F substituting for Se (FSe) in Cu3PSe2S2 (Pmn21) (site 2a at 0 0.82 0.13, in the growth that favours it most) was studied in r2SCAN with HSE06 band edges, where its charge-state -1 formation energy (EF at the VB maximum) equals 1.83 eV. SrCaAu4 (Immm) was studied in r2SCAN meta-GGA, where its bare Drude plasma energy equals 5.20 eV, its minimum unscreened plasma energy over polarizations equals 4.25 eV, its ħω of the lowest plasmon equals 8.12 eV, its −ε1/ε2 at 633 nm equals 0.24, its opaque-surface solar absorptance α_sol equals 44 % and its light transmittance τv of a 10 nm layer equals 42 %. BaEr2Si3O10 (P21/m) was studied in r2SCAN meta-GGA, where its average electron effective mass equals 0.47 m_0. C26H32N2NiO2S4 (P-1) was studied in r2SCAN+rVV10, where its stiffness coefficient c11 equals 19.1 GPa, its stiffness coefficient c12 equals 11.6 GPa, its stiffness coefficient c13 equals 11.5 GPa, its stiffness coefficient c22 equals 19.6 GPa, its stiffness coefficient c23 equals 12.6 GPa and its stiffness coefficient c33 equals 16.5 GPa.